DFT results

- tetragonal Ca4P2Te in I-42d, holes: r²SCAN+SOC Seebeck coefficient at 300 K (doping 1e+18 per cm³) 446 μV/K, Seebeck coefficient at 300 K (doping 1e+19 per cm³) 255 μV/K, Seebeck coefficient at 300 K (doping 1e+20 per cm³) 100 μV/K, Seebeck coefficient at 300 K (doping 1e+21 per cm³) 38 μV/K
- hexagonal BaZnPb in P63/mmc, electrons in the conduction band: HSE06+SOC Seebeck coefficient at 300 K (doping 1e+18 per cm³) -22 μV/K, Seebeck coefficient at 300 K (doping 1e+19 per cm³) -22 μV/K, Seebeck coefficient at 300 K (doping 1e+20 per cm³) -25 μV/K, Seebeck coefficient at 300 K (doping 1e+21 per cm³) -46 μV/K
- SrZnAs2O7 in P21/c, holes: HSE06+SOC (remark: The holes are so heavy that they may hop rather than move in bands, which the calculation assumes) Seebeck coefficient at 300 K (doping 1e+18 per cm³) 757 μV/K, Seebeck coefficient at 300 K (doping 1e+19 per cm³) 559 μV/K, Seebeck coefficient at 300 K (doping 1e+20 per cm³) 361 μV/K, Seebeck coefficient at 300 K (doping 1e+21 per cm³) 166 μV/K
- monoclinic Al(TeO3)F in P21/c, holes: r²SCAN+SOC Seebeck coefficient at 300 K (doping 1e+18 per cm³) 639 μV/K, Seebeck coefficient at 300 K (doping 1e+19 per cm³) 442 μV/K, Seebeck coefficient at 300 K (doping 1e+20 per cm³) 248 μV/K, Seebeck coefficient at 300 K (doping 1e+21 per cm³) 84 μV/K